Simulation summary

Task: estimate the r²SCAN result for TiFeRuSi (F-43m).
Answer: unit cell volume 197.3 Å³, number of atoms in the cell 16 and volume per atom 12.33 Å³

Task: estimate the PBEsol result for SiGe3N4O2 (P1).
Answer: unit cell volume 133.5 Å³ and number of atoms in the cell 10

Task: estimate the PBEsol result for WSiC2 (P3m1, trigonal).
Answer: volume of the unit cell 137.4 Å³ and number of formula units Z 3

Task: estimate the r²SCAN result for InSb (Cmcm).
Answer: volume of the unit cell 690.1 Å³ and number of formula units Z 12

Task: estimate the r²SCAN result for HfSeS (R-3m).
Answer: cell volume (hexagonal axes) 460.4 Å³ and number of formula units Z 6

Q: What does PET-OMAD-S (machine-learned potential) give for Au4Si (C2221, orthorhombic) (remark: doubtful: it relaxed to a cell whose proportions differ from the given one's by over 8%)?
A: The cell volume V (Z = 4) is 348.8 Å³.

Task: estimate the PBEsol result for Sr2NF (Fd-3m, cubic).
Answer: unit cell volume (Z = 16) 1180 Å³

Q: What does PET-MAD-S 1.6+D3(BJ) (machine-learned potential) give for rock-salt SrTe?
A: The cell volume V (8 atoms) is 293.6 Å³.

Task: estimate the r2SCAN+SOC result for Sr2PtCu (P63/mmc, hexagonal).
Answer: unit-cell volume 256.8 Å³ and number of formula units Z 2

Task: estimate the r²SCAN result for Be5PtTe6 (P-4m2, tetragonal).
Answer: cell volume (Z = 2) 558.5 Å³

Task: estimate the PBEsol result for D019 MoCo3.
Answer: unit cell volume (Z = 2) 88.41 Å³

Q: What does r²SCAN give for YScAl6 (P4/mmm, tetragonal)?
A: The unit-cell volume is 144.4 Å³, the number of formula units Z is 1 and the volume per atom is 18.05 Å³.

Q: What does LDA give for Sn2PtS3Se3 (Cm, monoclinic) (remark: doubtful: it relaxed to a cell whose proportions differ from the given one's by over 8%)?
A: The volume of the unit cell is 388.4 Å³, the number of atoms in the cell is 18 and the volume per atom is 21.58 Å³.

Q: What does PET-OMat-S (machine-learned potential) give for Be3P2 (P63/mmc, hexagonal)?
A: The cell volume (10 atoms) is 136.6 Å³.

Q: What does r²SCAN give for Ba3RhPd (P21/m, monoclinic)?
A: The unit cell volume is 343.3 Å³ and the number of formula units Z is 2.

Q: What does r²SCAN give for Y3Al4 (Immm)?
A: The cell volume V (14 atoms) is 322.8 Å³.